IrCu [P-6m2]
functional: DFT (r2SCAN)
unit-cell volume (Z = 1): 26.42 Å³
volume per atom: 13.21 Å³

Ag2Se [P212121, orthorhombic]
functional: DFT-PBE
unit-cell volume: 246.6 Å³
number of atoms in the cell: 12
volume per atom: 20.55 Å³

Hg3BeSTe3 [Pmm2, orthorhombic]
functional: DFT (r2SCAN)
unit-cell volume (Z = 1): 233.4 Å³

alpha-AlF3 [R-3c, rhombohedral]
functional: DFT-PBE
unit-cell volume (hexagonal axes, Z = 6): 278.9 Å³